{"compound": "A15 V3As", "space_group": "Pm-3n", "method": "r2SCAN", "energy above hull [meV/atom]": 0.0, "cohesive energy [eV/atom]": 4.75, "states at Fermi level [per eV per atom]": 0.40, "unenhanced Sommerfeld coefficient [mJ/(mol K²)]": 3.80, "density [g/cm³]": 7.26}
{"compound": "Zr₂V₂FeCo", "space_group": "Amm2", "method": "r2SCAN", "energy above hull [meV/atom]": 52, "cohesive energy [eV/atom]": 5.13, "states at Fermi level [per eV per atom]": 0.87, "unenhanced Sommerfeld coefficient [mJ/(mol K²)]": 12.36, "density [g/cm³]": 7.11}
{"compound": "Pd₆In₂B", "space_group": "P4/mmm", "method": "r2SCAN", "energy above hull [meV/atom]": 61, "cohesive energy [eV/atom]": 4.42, "states at Fermi level [per eV per atom]": 0.38, "unenhanced Sommerfeld coefficient [mJ/(mol K²)]": 8.01, "density [g/cm³]": 10.61}
{"compound": "Ca2NiCuAs2", "space_group": "P-6m2", "method": "r2SCAN", "energy above hull [meV/atom]": 5, "cohesive energy [eV/atom]": 4.00, "states at Fermi level [per eV per atom]": 0.38, "unenhanced Sommerfeld coefficient [mJ/(mol K²)]": 5.40, "density [g/cm³]": 4.97}
{"compound": "HfPt₆Ag", "space_group": "P4/mmm", "method": "r2SCAN", "energy above hull [meV/atom]": 16, "cohesive energy [eV/atom]": 6.02, "states at Fermi level [per eV per atom]": 0.88, "unenhanced Sommerfeld coefficient [mJ/(mol K²)]": 16.56, "density [g/cm³]": 19.07, "formation energy with spin-orbit coupling [eV/atom]": -0.575}
{"compound": "PtIn", "space_group": "P6₃/mmc", "method": "r2SCAN", "energy above hull [meV/atom]": 0.0, "cohesive energy [eV/atom]": 4.67, "states at Fermi level [per eV per atom]": 0.30, "unenhanced Sommerfeld coefficient [mJ/(mol K²)]": 1.42, "density [g/cm³]": 12.66, "formation energy with spin-orbit coupling [eV/atom]": -0.590}
{"compound": "SrCa₃Mg₈", "space_group": "R3m", "method": "r2SCAN", "energy above hull [meV/atom]": 7, "cohesive energy [eV/atom]": 1.93, "states at Fermi level [per eV per atom]": 0.65, "unenhanced Sommerfeld coefficient [mJ/(mol K²)]": 18.5, "density [g/cm³]": 1.91}
{"compound": "La₁₂Co₅Al", "space_group": "C2/m", "method": "r2SCAN", "energy above hull [meV/atom]": 45, "cohesive energy [eV/atom]": 4.20, "states at Fermi level [per eV per atom]": 0.73, "unenhanced Sommerfeld coefficient [mJ/(mol K²)]": 30.8, "density [g/cm³]": 6.59}